DFT (r2SCAN) gives Ca2MgCo2 (space group Immm) (remark: doubtful: it relaxed to a cell whose proportions differ from the given one's by over 8%) a volume of the unit cell of 217.7 Å³ and a number of formula units Z of 2.

DFT (r2SCAN) gives intermetallic TaW₆ (space group I4/mmm) a volume of the unit cell of 226.2 Å³ and a number of atoms in the cell of 14.

r²SCAN+rVV10 gives Ag2GeCl6 (space group P-31m) a volume of the unit cell of 198.4 Å³ and a number of atoms in the cell of 9.

hybrid DFT (HSE06) predicts that intermetallic Ba₁₀CaLa (space group I4/mmm) (remark: doubtful: it relaxed to a cell whose proportions differ from the given one's by over 8%) has a volume of the unit cell of 1501 Å³ and a number of atoms in the cell of 24.

DFT-PBEsol gives AlFe₂GaH₁₂K₂ (space group C2) a volume of the unit cell of 371.3 Å³ and a number of formula units Z of 2.

MACE-MPA-0 (machine-learned potential) gives O₂SeYb₂ (space group P3̄m1) (remark: doubtful: it relaxed to a cell whose proportions differ from the given one's by over 8%) a volume of the unit cell of 93.84 Å³, a number of atoms in the cell of 5 and a volume per atom of 18.77 Å³.

r²SCAN+rVV10 gives Rb₄LaY₃Te₈ (rubidium lanthanum yttrium telluride) (space group R3̄m) a volume of the unit cell (hexagonal axes, 48 atoms) of 1811 Å³.

PBE+D3(BJ) gives Bi₂STe₂ (space group R3̄m) a volume of the unit cell (hexagonal axes) of 459.1 Å³, a number of atoms in the cell of 15 and a volume per atom of 30.61 Å³.

PET-MAD-S 1.6 (machine-learned potential) predicts that Si4Ge3C (space group P-43m) has a volume of the unit cell (Z = 1) of 143.8 Å³.

DFT (r2SCAN) gives Rb₂Pu₃IrO₁₂ (rubidium plutonium iridium oxide) (space group C2) a volume of the unit cell of 627.1 Å³ and a number of atoms in the cell of 36.

DFT (r2SCAN) gives intermetallic TaW₅Mo₃ (space group P1̄) a volume of the unit cell of 288.4 Å³ and a number of formula units Z of 2.

r²SCAN+rVV10 gives BrCsI (space group I4/mmm) a volume of the unit cell of 564.2 Å³, a number of atoms in the cell of 12 and a volume per atom of 47.02 Å³.

optB86b-vdW gives B1 LaSb a volume of the unit cell of 274.7 Å³ and a number of formula units Z of 4.

DFT-PBE predicts that Mo (space group Im-3m) has a volume of the unit cell of 31.82 Å³ and a number of atoms in the cell of 2.

r²SCAN+rVV10 gives Ag₃PtSbTe₄ (space group Pca2₁) a volume of the unit cell of 926.6 Å³ and a number of atoms in the cell of 36.

DFT (r2SCAN) gives Ba₂Zr₃S₈ (barium zirconium sulfide) (space group C2/m) a volume of the unit cell (26 atoms) of 722.0 Å³.

DFT (r2SCAN) predicts that Zr6Pd16Al7 (space group Fm-3m) has a volume of the unit cell (Z = 4) of 1870 Å³.

DFT (r2SCAN) gives LiIrSn4 (space group I4/mcm) a volume of the unit cell (Z = 4) of 499.7 Å³.

PET-MAD-S 1.6 (machine-learned potential) gives WO3 (space group P4/nmm) a volume of the unit cell (Z = 2) of 111.1 Å³.

PBE+D3(BJ) gives ReSSe (space group P6₃mc) a volume of the unit cell of 107.2 Å³ and a number of formula units Z of 2.

DFT-PBEsol predicts that CaIn2SiGe (space group C2/m) has a volume of the unit cell of 480.3 Å³, a number of atoms in the cell of 20 and a volume per atom of 24.02 Å³.

PET-OMat-S (machine-learned potential) gives intermetallic FeCoNi₂ (space group P4mm) a volume of the unit cell of 44.06 Å³ and a number of atoms in the cell of 4.

DFT (r2SCAN) predicts that Cs2IrCl4IBr (space group I4mm) has a volume of the unit cell of 584.6 Å³ and a number of atoms in the cell of 18.

DFT (r2SCAN) predicts that CaLaSi₂ (calcium lanthanum silicide) (space group Cmcm) has a volume of the unit cell (16 atoms) of 398.0 Å³.